[DFT-r2SCAN] tetragonal PbTiO3, T = 600 K: lattice thermal conductivity κL = 3.0 W m-1 K-1, κ_lat without phonon-isotope scattering = 3.0 W m-1 K-1, lattice thermal conductivity including grain-boundary scattering (100 nm grains) = 2.5 W m-1 K-1, lattice heat diffusivity = 1.0 mm²/s, isochoric heat capacity per unit volume = 2.94 MJ/(m³ K), anharmonic phonon linewidth as a percentage of phonon frequency (weighted by heat capacity) = 7.9
[r2SCAN+rVV10] triclinic C12H13O9Rb (P-1, No. 2): stiffness matrix element C11 = 34.5 GPa, stiffness matrix element C12 = 17.0 GPa, stiffness matrix element C13 = 15.0 GPa, stiffness matrix element C22 = 86.4 GPa, stiffness matrix element C23 = 12.5 GPa, stiffness matrix element C33 = 36.7 GPa
[DFT-r2SCAN] monoclinic Li3 Pa1 Pu2 Se6 (C2/m, No. 12): average Bader charge of Li = 0.91 e, average Bader charge of Pa = 2.05 e, average Bader charge of Pu = 1.60 e, average Bader charge of Se = -1.33 e
[r2SCAN+rVV10] Cs2CaCuBr5 (Cmc21): mean atomic volume = 35 Å³ per atom
[DFT-r2SCAN] orthorhombic P2 Zn1 (Pna21, No. 33): Vzz(Zn) = -2.07 ×10²¹ V/m², EFG asymmetry parameter η at the Zn site = 0.32, Zn NQCC (absolute value) = 6.12 MHz, highest ν_NQR(Zn) = 1.80 MHz
[DFT-r2SCAN] trigonal Fe12 P7 Pr2 (P3, No. 143): number of electrons in occupied 5d states per Pr atom = 2.6, normalized first moment of the occupied Pr 5d projected density of states about EF = -3.37 eV, number of electrons in occupied 3d states per Fe atom = 6.8, normalized first moment of the occupied Fe 3d projected density of states about EF = -2.75 eV, number of electrons in occupied 3p states per P atom = 3.9, normalized first moment of the occupied P 3p projected density of states about EF = -5.03 eV
[DFT-r2SCAN] Fe0.5Ti0.5Pt3 (Pm-3m), random alloy: avg. NN spacing (Fe–Pt) = 2.76 Å, avg. NN spacing (Ti–Pt) = 2.76 Å
[r2SCAN with HSE06 band edges] Ca2Ge (Pnma), N on Ge's site: ZPL (h⁺ capture at q = 0) = 0.44 eV, reorganization energy for hole capture by the q = 0 defect = 0.27 eV, mean phonon energy Eph for capture of a hole by the 0 charge state = 30 meV, lower bound on the Huang–Rhys factor S for hole capture in charge state 0 = 9.2, classical barrier ΔEb for non-radiative hole capture in the 0 charge state = 0.03 eV
[EAM (force field)] monoclinic Fe2 Ni3 Pd5 (C2/m, No. 12): lowest ω_opt(Γ) (< 0 if imaginary) = 72.64 cm-1
[DFT-HSE06] tetragonal Cd1 F8 Hf1 Li2 (I-4, No. 82): theoretical VBM–CBM gap = 8.2 eV
[r2SCAN+rVV10] orthorhombic Ca1 Cu1 Se1 Te2 Y1 (Cmcm, No. 63): B0 = 52 GPa
[DFT-r2SCAN] monoclinic As2 O8 Zn3 (P21/c, No. 14): electron effective mass me* at 8° to [10−1] = 0.32 m0, electron effective mass me* at 20° to [101] = 0.33 m0, effective electron mass in the b direction = 0.36 m0
[DFT-r2SCAN] tetragonal Al1 Sc2 Zr1 (I-4m2, No. 119): plasma energy = 2.01 eV, rms Fermi velocity ⟨v_F²⟩^(1/2) = 2.43 ×10⁵ m/s, bulk resistivity × electron mean free path = 31.7 ×10⁻¹⁶ Ω m², ħω_p,min = 1.96 eV, maximum plasma energy ħω_p = 2.10 eV, resistivity–mean free path product along the best axis = 31.3 ×10⁻¹⁶ Ω m²
[DFT-r2SCAN] monoclinic Al2 S4 Zn1 (Pm, No. 6): hull distance = 65 meV per atom, cohesive energy = 4.06 eV per atom, mass per unit volume = 2.81 g/cm^3; vs observed: Al2 S4 Zn1 (β', P63mc): density 2.63 g/cm³ (298 K)
[DFT-r2SCAN] LaNiCu2 (P-1): Vzz(La) = -14.4 ×10²¹ V/m², EFG asymmetry parameter η at the La site = 0.61, La NQCC (absolute value) = 71.5 MHz, highest ν_NQR(La) = 14.7 MHz, Vzz(Ni) = 6.82 ×10²¹ V/m², EFG asymmetry parameter η at the Ni site = 0.41
[r2SCAN+rVV10] I-42d CuAlS2(110) on F-43m InAs(110): work per unit area to separate the interface into two free surfaces = 0.55 J m⁻², shortest nearest-neighbor distance across the interface = 2.53 Å, interfacial dipole shift = 0.70 eV